Calculated properties

Q: What does r²SCAN+rVV10 give for SnO monolayer supported on Re (10-10)?
A: The unrelaxed work of separation W_sep is 1.821 J/m2, the equilibrium interlayer distance deq is 2.38 Å, the contact work function is 4.813 eV and the vacuum level change (sheet-covered minus bare surface) is -0.947 eV.

Task: estimate the r²SCAN shifted to the HSE06 gap result for Tb2SnS5 (Pbam) (remark: 4f levels left out).
Answer: computed absorption threshold measured from the band-gap energy 0.55 eV, direct absorption edge (α = 10 μm⁻¹) 2.44 eV, α_dir(589 nm) 3.2 per μm and theoretical maximum power conversion efficiency of a 0.5 μm thick solar cell from direct absorption 20.6 %

Task: estimate the r2SCAN result for hexagonal RbBaSb (P6_3/mmc, hexagonal) (temperature: 300).
Answer: maximum directional lattice thermal conductivity at room temperature from the Boltzmann transport equation with r2SCAN 1.01 W m⁻¹ K⁻¹, directionally averaged lattice thermal conductivity κl at room temperature for a monoisotopic composition (Peierls–Boltzmann equation, r2SCAN) 0.98 W m⁻¹ K⁻¹, r2SCAN BTE 4ph share of heat-carrying phonon scattering at room temperature 16.0 %, κ-weighted median phonon MFP (r2SCAN, BTE, 300 K) 9.6 nm, aa component of the lattice thermal conductivity tensor at room temperature (BTE with r2SCAN force constants) 0.96 W m⁻¹ K⁻¹ and phonon thermal conductivity along b at room temperature from r²SCAN Boltzmann transport calculations 0.96 W m⁻¹ K⁻¹

Q: What does r2SCAN give for cubic In3O4 (Fd-3m, cubic)?
A: The bulk elastic modulus is 142 GPa.

Q: What does r²SCAN+rVV10 give for cubic perovskite cesium calcium chloride?
A: The volume is 30.9 A^3/atom.

Q: What does r2SCAN give for monoclinic CsUO3F (P2_1/m, monoclinic)?
A: The energy above the ground-state hull is 26 meV atom⁻¹, the cohesion energy is 5.77 eV/atom, the density is 6.34 g/cm³ and the ΔEf with SOC is -3.197 eV/atom.

Q: What does HSE06 give for a substitutional fluorine impurity at the oxygen site in melt-quenched amorphous SrTiO3 (site-averaged, electron reservoir at the VBM and atomic reservoirs of F2 and O2 molecules) (remark: this method failed its lab check; a learned potential made the glass)?
A: The E_f (q = +1) is -3.69 eV and the E_f (q = 0) is 0.27 eV.

Q: What does r2SCAN give for hexagonal In5Sb (P-62m, hexagonal)?
A: The interband ε2 averaged over 800–2500 nm is 78.